{"formula": "MgCa₂O₃", "sg": "Immm", "case": "under an applied pressure of 4.5 GPa", "xc": "DFT-r2SCAN", "maximum distance from O to its first-shell neighbors [Å]": 2.387, "ΔV/V [%]": -3.256}
{"formula": "In2Si2O7", "sg": "C2/m", "case": "+2% uniaxial strain along [001]", "xc": "DFT-HSE06", "maximum distance from O to its first-shell neighbors [Å]": 1.637, "average transverse strain [%]": -0.666}
{"formula": "NbSr₄Sb₃O₁₄", "sg": "Cm", "case": "(001) plane strained biaxially by -1%", "xc": "DFT-PBEsol", "maximum distance from O to its first-shell neighbors [Å]": 2.111, "relative change in the (001) interplanar spacing [%]": 0.666}